First-principles data

Crystal, Space group, Functional, Result
MgZnS2, R-3m, PET-MAD-S 1.6 (machine-learned potential), unit-cell volume (hexagonal axes) 203.9 Å³; number of atoms in the cell 12; volume per atom 16.99 Å³
cesium hexachloropalladate(IV), I4/mmm, r2SCAN+rVV10, unit cell volume 506.2 Å³; number of formula units Z 2
galena (PbS), Fm-3m, SCAN, conventional cell volume (Z = 4) 210.1 Å³
KTaB2O6, Pmn21, r2SCAN meta-GGA, volume of the conventional unit cell 269.6 Å³; number of formula units Z 2; volume per atom 13.48 Å³
Lu3Fe2Si3, Cmcm, r2SCAN meta-GGA, unit cell volume 557.8 Å³; number of atoms in the cell 32; volume per atom 17.43 Å³
Y7Ni8TiOF39, P2, r2SCAN+U, unit-cell volume 782.9 Å³; number of formula units Z 1
ScNaS2, R-3m, DFT-LDA, cell volume (hexagonal axes) 227.5 Å³; number of formula units Z 3; volume per atom 18.96 Å³
NaBiMgCl6, P-31c, r2SCAN+rVV10, unit cell volume (Z = 2) 461.5 Å³